compound; space group; case; theory; result
GeSiN2O; P2_1; -0.75% biaxial strain in the (100) plane; revPBE+D3(BJ)-ATM; "directionally averaged hole effective mass (harmonic mean) 1.784 mₑ; strain energy 0.957 meV/atom; avg. in-plane stress (+ = tension) -1.580 GPa"
NiMnO2; R-3m; -; a learned potential, quasi-harmonic to first order, on a structure that the potential relaxed and DFT didn't; "mean linear thermal expansivity at room temperature calculated with a machine-learned force field (MLFF) 10.4 ×10⁻⁶ K⁻¹; average linear CTE (300–1000 K, MLIP) 11.9 ×10⁻⁶ K⁻¹; thermodynamic Grüneisen parameter at room temperature computed with a machine-learned interatomic potential 1.64; thermal pressure coefficient αK_T at room temperature (MLIP) 5.69 MPa/K; a-axis CTE at room temperature (MLIP) 10.2 ×10⁻⁶ K⁻¹; linear thermal expansivity parallel to b at room temperature (machine-learned force field) 10.2 ×10⁻⁶ K⁻¹"